DFT results

When W2AuAl5 (space group P4/mmm) is calculated with EAM (force field), the unit cell volume (Z = 1) is 136.1 Å³. We ran r²SCAN+D3 on GdAs$_{23}$Te$_{12}$Se$_{24}$ (space group #8) and found that its unit cell volume is 3121 Å³ and its number of formula units Z is 2. When Al$_{2}$GaP$_{2}$As (space group #156) is calculated with PBEsol+D3(BJ), the unit cell volume (Z = 1) is 124.9 Å³. We ran WC on SiC$_{2}$N$_{4}$ (space group #224) and found that its unit cell volume is 305.8 Å³, its number of formula units Z is 2 and its volume per atom is 21.84 Å³.